First-principles data

Q: What does r²SCAN give for the point defect Rh_Ir (13-fold site) in tetragonal Ir3Si (space group I4/mcm, tetragonal) (1 in every 24 substituted)?
A: The lattice constant a is 5.241 Å, the lattice constant c is 7.977 Å, the mean distance from the doped site to its 13 nearest neighbours is 2.732 Å and the change in volume per atom is -0.134 %.

Q: What does r²SCAN give for MgInGaF6 (space group P312)?
A: The mean Bader charge (Mg) is 1.79 e, the mean Bader charge (In) is 0.99 e, the mean Bader charge (Ga) is 2.18 e and the mean Bader charge (F) is -0.83 e.

Q: What does r²SCAN give for tetragonal SrMo2Ge2C (space group P4/mmm, tetragonal)?
A: The energy of formation is -0.28 eV per atom.

Q: What does r2SCAN+rVV10 give for tetragonal AuGa2Te4 (space group P-42m, tetragonal)?
A: The plasma frequency is 2.69 eV, the rms Fermi velocity is 4.27 ×10⁵ m/s, the resistivity times mean free path is 30.6 ×10⁻¹⁶ Ω m², the lowest plasma frequency is 1.55 eV, the highest plasma frequency is 3.11 eV and the resistivity times mean free path along best axis is 24.2 ×10⁻¹⁶ Ω m².

Q: What does r2SCAN+U shifted to the HSE06 gap give for monoclinic BaCoP2O7 (space group P21/c, monoclinic)?
A: The refractive index at 589 nm (at 11° from c) is 1.67, the refractive index at 589 nm (along b) is 1.68 and the refractive index at 589 nm (at 12° from a) is 1.69.

Task: estimate the r²SCAN result for the (101) face of tetragonal BaCe2ZnS5 (space group I4/mcm, tetragonal) (top layer half a plane of S, then S and Ce, from the bulk band edges).
Answer: surface electron affinity 4.23 eV

Q: What does r²SCAN give for monoclinic MgPt2Ni (space group C2/m, monoclinic)?
A: The net moment is 0.27 μB per atom.

Task: estimate the r²SCAN result for orthorhombic Zr2Se (space group Pnnm, orthorhombic).
Answer: mean Bader charge (Zr) 0.78 e and mean Bader charge (Se) -1.56 e

Q: What does r2SCAN+rVV10 give for the (010) face of orthorhombic CdBe2Se3 (space group Fdd2, orthorhombic)?
A: The surface semilocal electron affinity is 3.08 eV and the surface semilocal ionisation energy is 5.98 eV.

Task: estimate the rev-vdW-DF2 result for CrSI (space group Pmmn).
Answer: volume 25.2 Å³ per atom

Q: What does r²SCAN give for tetragonal BaCoIrGe2 (space group I-4m2, tetragonal)?
A: The quadrupole coupling size (Co) is 32.8 MHz, the highest NQR line (Co) is 7.03 MHz, the field gradient Vzz (Ge) is 4.11 ×10²¹ V/m², the field gradient's asymmetry (Ge) is 0.90, the quadrupole coupling size (Ge) is 19.5 MHz and the highest NQR line (Ge) is 3.03 MHz.

Q: What does r2SCAN + spin-orbit coupling give for holes in Ba6SnNb4O18 (space group R-3m)?
A: The Seebeck coefficient at 600 K (doping 1e+18 per cm³) is 805 μV/K, the Seebeck coefficient at 600 K (doping 1e+19 per cm³) is 606 μV/K, the Seebeck coefficient at 600 K (doping 1e+20 per cm³) is 408 μV/K and the Seebeck coefficient at 600 K (doping 1e+21 per cm³) is 207 μV/K.